Within DFT-LDA, AlI₃O₉ (No. 173) is found to have a unit cell volume (Z = 2) of 333.8 Å³.
Within r2SCAN meta-GGA, Hf₂TaNbN₄ (No. 25) is found to have a conventional cell volume of 88.89 Å³ and a number of atoms in the cell of 8.
Within DFT (PBEsol), Pd8Li (I4/mmm) is found to have a conventional cell volume (18 atoms) of 256.5 Å³ and a volume per atom of 14.25 Å³.
Within r2SCAN meta-GGA, B3AlP4 (Cm) is found to have a cell volume V (Z = 2) of 219.3 Å³.
HgIn₂Se₄ (No. 82) was studied in MS2, where its cell volume (Z = 2) equals 407.3 Å³.
CsZr₁₂Si₁₂Te₈Se₄I (No. 65) was studied in r2SCAN+rVV10, where its unit cell volume equals 1708 Å³ and its number of formula units Z equals 2.
In5Bi3 (I4/mcm) was studied in r2SCAN+rVV10, where its unit cell volume equals 901.1 Å³, its number of formula units Z equals 4 and its volume per atom equals 28.16 Å³.
Within SevenNet-0 (machine-learned potential), NbCoNiSi₂ (No. 119) (remark: doubtful: it relaxed to a cell whose proportions differ from the given one's by over 8%) is found to have a cell volume V of 130.4 Å³ and a number of formula units Z of 2.
Within PET-OMat-S (machine-learned potential), ZnSiN₂ (No. 166) is found to have a unit cell volume (hexagonal axes) of 105.5 Å³ and a number of formula units Z of 3.
Pr2FeB2 (Pnma) was studied in DFT (PBE), where its unit cell volume (20 atoms) equals 379.0 Å³.
Within r2SCAN+rVV10, orthorhombic InS (No. 58) is found to have a unit cell volume of 190.1 Å³, a number of formula units Z of 4 and a volume per atom of 23.76 Å³.
CsTlSc2Br8 (R-3) was studied in r2SCAN+rVV10, where its unit-cell volume (hexagonal axes) equals 1338 Å³ and its number of atoms in the cell equals 36.
BaZrF6 (Fm-3m) was studied in DFT (PBEsol), where its volume of the conventional unit cell (32 atoms) equals 768.6 Å³ and its volume per atom equals 24.02 Å³.
C₄H₆N₆O₃ (No. 15) was studied in r2SCAN+D3(BJ), where its unit cell volume equals 713.4 Å³ and its number of formula units Z equals 4.
Within DFT (PBEsol), HfTiBr₆ (No. 225) (remark: not the ground state) is found to have a unit cell volume of 1111 Å³ and a number of formula units Z of 4.
Within rSCAN, TiAgGa (No. 194) is found to have a unit cell volume of 97.48 Å³ and a number of atoms in the cell of 6.
Within MACE-MPA-0 (machine-learned potential), Cs₂CdO₂ (No. 139) is found to have a unit-cell volume (Z = 2) of 300.8 Å³ and a volume per atom of 30.08 Å³.
La₂GaSn₂ (No. 12) was studied in r2SCAN meta-GGA, where its unit cell volume equals 587.6 Å³ and its number of formula units Z equals 4.
ThRh6As4 (P-6m2) was studied in r2SCAN meta-GGA, where its volume of the conventional unit cell (Z = 1) equals 175.0 Å³.
Mg₃TlN (No. 221) was studied in DFT (PBEsol), where its volume of the unit cell equals 82.72 Å³ and its number of formula units Z equals 1.
NaPd₄InSi (No. 123) was studied in DFT (PBEsol), where its cell volume (7 atoms) equals 111.8 Å³ and its volume per atom equals 15.97 Å³.
Within HISS, Ba₂Ca₆Zn₃Ag (No. 107) is found to have a unit cell volume of 835.7 Å³ and a number of formula units Z of 2.
CaZn₂CoTe₄ (No. 156) was studied in r2SCAN meta-GGA, where its cell volume (32 atoms) equals 880.6 Å³ and its volume per atom equals 27.52 Å³.
Within DFT (PBE), fcc Pd is found to have a unit cell volume (4 atoms) of 61.17 Å³ and a volume per atom of 15.29 Å³.